Crystal  Symmetry  System  measured  Theory  Remark  Result
InGa3Se6  Pc  -  -  r²SCAN+rVV10  -  formation energy -0.69 eV per atom
La3BiN  No. 194  -  -  r²SCAN+rVV10  -  wavelength (dip in reflectance) 580 nm; reflectance (dip in reflectance) 30 %
YBO2Se  Cmc21  Zr on Y's site  -  r²SCAN with HSE06 band edges  -  zero phonon line (hole capture at charge 0) 2.15 eV; relaxation energy (hole capture at charge 0) 0.56 eV; mean phonon energy (hole capture at charge 0) 46 meV; lower bound on the Huang Rhys factor (hole capture at charge 0) 12.1; classical barrier to nonradiative capture (hole capture at charge 0) 1.13 eV; emission peak if radiative (hole capture at charge 0) 1.59 eV
La6Si2AsTe3  C2/m  -  -  r²SCAN+rVV10  -  resistivity times mean free path along worst axis 51.4 ×10⁻¹⁶ Ω m²
CuIn2AsSe2  No. 119  -  -  r²SCAN  without LO-TO splitting  highest zone-center phonon frequency 221 cm⁻¹
Zn2TiTe4  No. 58  -  -  r²SCAN+rVV10  -  density 5.90 g/cm³; energy above competing phases 47 meV/atom; cohesive energy 3.23 eV/atom; states at Fermi level 0.18 per eV per atom
Cs2VCl4F2  C2/m  -  -  r²SCAN+U+rVV10  -  nearest neighbours (V–F) 1.78 Å; nearest neighbours (V–Cl) 2.35 Å; nearest neighbours (Cs–F) 3.14 Å
FeAl3  No. 63  -  FeAl3 (C2/m): Young's modulus = 130 GPa, density = 3.896 g/cm³  r²SCAN  -  shear modulus 82.9 GPa; Young's modulus 200 GPa; Poisson ratio 0.20; density 4.04 g/cm³; hydrostatic bulk modulus 109 GPa; universal anisotropy index 0.55